Simulation summary

Task: estimate the HSE06 result for Al vacancy in kyanite (Al2SiO5) (P-1) (site 2i at 0.04 0.32 0.3).
Answer: emission width at 300 K (electron capture at charge -2) 0.85 eV

Task: estimate the r²SCAN with HSE06 band edges result for a F dopant on an O site (F(O)) in Sr₄Nb₂O₉ (P6₃/m) (site multiplicity 6, Wyckoff letter h, frac. coords 0.45 0.04 0.25).
Answer: emission width at 300 K (hole capture at charge 0) 0.74 eV

Q: What does r²SCAN with HSE06 band edges give for F on O's site in YAlO3 (Pnma) (site 8d at 0.21 0.54 0.71)?
A: The emission width at 300 K (hole capture at charge 0) is 0.67 eV.

Task: estimate the r²SCAN with HSE06 band edges result for a F dopant on a S site (F(S)) in FePS (P2₁/c).
Answer: emission width at 300 K (electron capture at charge +1) 0.27 eV